crystal	space group	case	method	remark	result	experimental value
CsSbClF<sub>3</sub>	I-42m, #121	-	DFT-r2SCAN	-	ΔE<sub>f</sub> -2.46 eV/atom	-
La<sub>2</sub>Co<sub>4</sub>MgZn	Amm2, #38	-	PET-OMat-S (machine-learned potential)	-	ΔE<sub>f</sub> 0.06 eV/atom	-
MnPtI6	P-31m	-	r2SCAN+SOC	-	local orbital moment on I for spin quantisation along the c axis -0.003 μB; I orbital moment for magnetization along [1 −1 0] -0.001 μB	-
tetragonal YOCl	P4/nmm	at 300 K	DFT-r2SCAN	-	median velocity of phonons carrying heat along the best-conducting direction 2.5 km s⁻¹; median relaxation time τ of the heat carriers in the direction of maximum thermal conductivity 2.3 ps	-
La<sub>3</sub>AgSiS<sub>7</sub>	P6<sub>3</sub>, #173	vacancy on the lanthanum sublattice	DFT-HSE06	-	ε(1-/3-) − E<sub>v</sub> 1.21 eV; E<sub>c</sub> − ε(1-/3-) 1.59 eV	-
Nb<sub>4</sub>GeC<sub>2</sub>P	P-6m2, #187	-	DFT-r2SCAN	-	volume per atom 14.0 Å3/atom	-
ScRu<sub>2</sub>RhC	P4/mmm, #123	-	DFT-r2SCAN	-	absolute value of eQV_zz/h at the ruthenium nucleus 66.2 MHz; highest ν<sub>NQR</sub>(Ru) 19.1 MHz; electric field gradient V<sub>zz</sub> at Rh -0.25 ×10²¹ V/m²; η<sub>Q</sub>(Rh) 0.00; electric field gradient V<sub>zz</sub> at C 0.65 ×10²¹ V/m²; η<sub>Q</sub>(C) 0.00	-
Ba<sub>3</sub>SrSb<sub>2</sub>O<sub>9</sub>	P-3m1, #164	-	DFT-r2SCAN	-	r2SCAN E<sub>g</sub> w/o SOC 1.83 eV	-
La<sub>3</sub>Mg<sub>7</sub>Al<sub>4</sub>	C2/m, #12	-	DFT-r2SCAN	-	unscreened Drude plasma energy 2.42 eV; minimum Drude plasma frequency over polarization directions 2.05 eV; lowest plasmon energy 11.72 eV; Q<sub>LSP</sub> (−ε′/ε″) at 633 nm 0.26; solar absorptance α<sub>s</sub> (opaque) 38 %; fraction of daylight transmitted by a 10-nm-thick film 21 %	-
InGa<sub>4</sub>PAs<sub>4</sub>	R3m, #160	+0.75% biaxial strain in the (0001) plane	DFT-r2SCAN	-	lowest zone-center optical phonon frequency (negative if imaginary) 40.09 cm^-1	-
Nd4O4Se3	Amm2	holes	r2SCAN+SOC	-	largest ratio of power factor to scattering time at 300 K 48 ×10¹⁰ W/(m K² s); largest ratio of power factor to scattering time at 600 K 85 ×10¹⁰ W/(m K² s); largest ratio of power factor to scattering time at 900 K 100 ×10¹⁰ W/(m K² s)	-
Dy<sub>2</sub>S<sub>3</sub>	Pnma, #62	at 600 K	DFT-r2SCAN	-	lattice thermal conductivity along the a axis within a single 100 nm grain 1.3 W/(m·K); lattice thermal conductivity along the b axis within a single 100 nm grain 1.8 W/(m·K); grain-interior phonon thermal conductivity parallel to c at 100 nm grain size 1.2 W/(m·K)	-
Sr<sub>2</sub>Ca(BO<sub>3</sub>)<sub>2</sub>	C2/m, #12	-	r2SCAN+SOC	-	spin-orbit-induced spin splitting in the valence band 0.00 meV; k-linear spin-splitting coefficient of the valence band 0.00 eV Å; spin splitting Δ<sub>CB</sub> 0.00 meV; conduction-band spin-splitting coefficient α 0.00 eV Å	-
Sb<sub>2</sub>OSe<sub>2</sub>	C2/m, #12	-	r2SCAN+rVV10	-	phonon contribution to the Helmholtz free energy (T = 50 K) 32 meV atom⁻¹; phonon contribution to the Helmholtz free energy (T = 100 K) 27 meV atom⁻¹; phonon contribution to the Helmholtz free energy (T = 298 K) -30 meV atom⁻¹; phonon contribution to the Helmholtz free energy (T = 600 K) -175 meV atom⁻¹; phonon contribution to the Helmholtz free energy (T = 1000 K) -426 meV atom⁻¹	-
orthorhombic CaAg(111)/monoclinic GaTe(20-1) interface	-	-	r2SCAN+rVV10	-	shortest interfacial contact distance 2.94 Å; interface dipole potential -0.71 eV	-
triclinic C6H6AgN3O5	P-1, triclinic	-	r2SCAN+rVV10	-	first-neighbor distance r(Ag–O) 2.20 Å	-
C<sub>10</sub>H<sub>22</sub>Cl<sub>2</sub>CuN<sub>2</sub>	C2, #5	-	r2SCAN+rVV10	-	DOS effective mass m<sub>d</sub>* of the conduction band 10 m_e; N<sub>C</sub> (300 K) 8.5e+20 per cm³; CB1–CB2 separation within the CBM spin channel 3.46 eV; hole mass 15 m_e; hole DOS mass m<sub>dh</sub> 13 m_e; N<sub>V</sub> (300 K) 1.1e+21 per cm³	-
CeFe2H6	P6/mmm	-	DFT-r2SCAN	-	E_above_hull 0.0 meV atom⁻¹; energy of cohesion 3.35 eV/atom; D<sub>calc</sub> 5.59 g/cm³	-
Nb<sub>2</sub>O<sub>5</sub>	P2<sub>1</sub>/m, #11	at 300 K	r2SCAN+rVV10	-	lattice thermal conductivity along the a axis within a single 100 nm grain 3.9 W/(m·K); lattice thermal conductivity along the b axis within a single 100 nm grain 8.8 W/(m·K); grain-interior phonon thermal conductivity parallel to c at 100 nm grain size 1.6 W/(m·K)	-
YNi<sub>2</sub>Sn<sub>3</sub>	I4/mmm, #139	-	DFT-r2SCAN	-	ρλ product along the least favorable axis 36.4 ×10⁻¹⁶ Ω m²	-
K2Ag2TiSe4	C222	-	DFT-PBEsol	-	Hill-averaged shear modulus G<sub>H</sub> 10.11 GPa; E<sub>Hill</sub> 26.86 GPa; Poisson's ratio ν<sub>H</sub> in the Hill approximation 0.328; polycrystalline longitudinal sound velocity 2.947 km s⁻¹; speed of sound (shear waves, polycrystal) 1.490 km s⁻¹	-
Al<sub>4</sub>GaN<sub>5</sub>	Immm, #71	-3.6% biaxial strain in the (001) plane, other dimensions held	r2SCAN+D4	-	lowest zone-center optical phonon frequency (negative if imaginary) 194.9 cm^-1; average high-frequency dielectric constant 4.905; direction-averaged n(0) 2.215	-
ScMgPd	P-62m, #189	-	DFT-r2SCAN	-	unscreened Drude plasma energy 3.30 eV; minimum Drude plasma frequency over polarization directions 2.67 eV; lowest plasmon energy 10.45 eV; Q<sub>LSP</sub> (−ε′/ε″) at 633 nm 0.82; solar absorptance α<sub>s</sub> (opaque) 35 %; fraction of daylight transmitted by a 10-nm-thick film 37 %	-
Ba<sub>2</sub>Mg	I4/mmm, #139	-	DFT (LDA)	doubtful: it relaxed to a cell whose proportions differ from the given one's by over 8%	electronic density of states near the Fermi level (within about 0.2 eV) 1.160 states/eV per atom; average Fermi velocity 3.545 10⁵ m/s	-
Pd2AgAu9	P4/mmm	-	DFT-r2SCAN	metallic, and in good metals electrons carry most of the heat	Pugh's ratio B/G 6.50; longitudinal acoustic velocity 3.29 km s⁻¹; transverse sound velocity 1.17 km s⁻¹; average sound velocity 1.33 km s⁻¹; Θ<sub>D</sub> 154 K; minimum phonon thermal conductivity 0.47 W/(m·K)	-
Gd<sub>2</sub>CuTiO<sub>6</sub>	P2<sub>1</sub>/c, #14	-	HSE06, on the structure from r2SCAN+U, of the electrons alone, at long wavelengths	-	index of refraction 2.201; refractive index anisotropy (Δn) 0.061	-
Ni2Pd8Zn	C2/m	-	DFT-r2SCAN	-	Ni magnetic moment 1.17 μB	-
filled skutterudite CeRu4Sb12	-	-	DFT-r2SCAN	-	Ce 5d orbital occupancy per atom 2.0; mean energy of the filled cerium 5d states measured from the Fermi level -2.86 eV; Ce 4f orbital occupancy per atom 1.3; mean energy of the filled cerium 4f states measured from the Fermi level -0.55 eV; Ru 4d orbital occupancy per atom 7.6; mean energy of the filled ruthenium 4d states measured from the Fermi level -1.94 eV	-
rock-salt VC	Fm-3m, #225	-	RPA@r2SCAN	doubtful: it includes the strain energy of another functional's geometry	ΔE<sub>f</sub> -0.47 eV/atom	formation enthalpy -102.6 kJ/mol (NaCl type)
SnSi<sub>3</sub>	Cmcm, #63	-1% biaxial strain in the (001) plane	PET-OMAD-S (machine-learned potential)	-	volume per atom 22.9 Å3/atom	-
Cu<sub>2</sub>MnGeSe<sub>4</sub>	I-42m, #121	-	DFT (LDA)	-	electronic density of states near the Fermi level (within about 0.2 eV) 0.167 states/eV per atom; near-E<sub>F</sub> spin polarization 10.43 %; largest atomic spin magnetic moment 4.052 μB	-
monoclinic Cs3Dy2TmSe6	C2/m, No. 12	-	DFT-HSE06	4f levels left out	computed bandgap energy 2.56 eV	-